Calculated properties

Within r²SCAN, Pt2Ge in I4/mmm is found to have a volume of the conventional unit cell of 99.66 Å³ and a number of formula units Z of 2.

Co$_{2}$TlO$_{3}$ in No. 2 was studied in PBE+U, where its volume of the conventional unit cell (Z = 2) equals 247.2 Å³.